Simulation summary

CaV3O6 (space group P2_1/c)
functional: r2SCAN+U
theoretical band gap: 0.25 eV

Hg4Zn2S3Se3 (space group P3m1)
functional: optB88-vdW
theoretical band gap: 0.00 eV

Cd2TeSe (space group I-42d)
functional: DD-RSH-CAM with spin-orbit coupling
theoretical band gap: 1.67 eV

Ba6Na2CdIn3 (space group Immm)
functional: HSE06
theoretical band gap: 0.00 eV

Cu3TaTe4 (space group P-43m)
functional: DD-r2SCANH with spin-orbit coupling
theoretical band gap: 1.70 eV

MgCd2O3 (space group Cmc2_1)
functional: HSE06
theoretical band gap: 2.28 eV

Y24Cu7CrO48 (space group P-1)
functional: r2SCANh
theoretical band gap: 1.44 eV

LaAgPb (space group P6_3mc)
functional: HSE06
theoretical band gap: 0.00 eV